Compound; Space group; Theory; Result
rhombohedral ordered Al0.75In0.25Sb0.25As0.75; R3m; PBE; "volume of the unit cell (hexagonal axes, 24 atoms) 636.0 Å³; volume per atom 26.50 Å³"
orthorhombic MnNb3O6; Immm; r²SCAN+U; "volume of the unit cell 473.2 Å³; number of formula units Z 4"
orthorhombic SrPtO3; Imma; PET-OMat-S (machine-learned potential); volume of the unit cell (20 atoms) 258.7 Å³
tetragonal Ba2NiN2; I4/mmm; PBEsol; "volume of the unit cell 206.4 Å³; number of atoms in the cell 10"
β1-NiZn; P4/mmm; PBE; "volume of the unit cell (2 atoms) 24.05 Å³; volume per atom 12.03 Å³"
rhombohedral In4Al3P4Sb3; R3m; PBEsol; "volume of the unit cell (hexagonal axes) 1128 Å³; number of atoms in the cell 42"
K2Y3Cu4Sn4; R-3m; r²SCAN+rVV10; "volume of the unit cell (hexagonal axes) 1056 Å³; number of atoms in the cell 39"
τ-boride Ti3Co20B6; -; r2SCAN; "volume of the unit cell 1144 Å³; number of formula units Z 4"
hexagonal Gd6FeBi2; P-62m; r²SCAN+rVV10; "volume of the unit cell 257.0 Å³; number of atoms in the cell 9"
hexagonal NbZrN2; P-6m2; PET-MAD-S 1.6 (machine-learned potential); "volume of the unit cell 45.23 Å³; number of formula units Z 1; volume per atom 11.31 Å³"
Al2Ge2O7; C2/m; r²SCAN+D3(BJ); "volume of the unit cell 233.1 Å³; number of formula units Z 2"
TaTi2C; Cmmm; PET-OMat-S (machine-learned potential); "volume of the unit cell 116.0 Å³; number of atoms in the cell 8"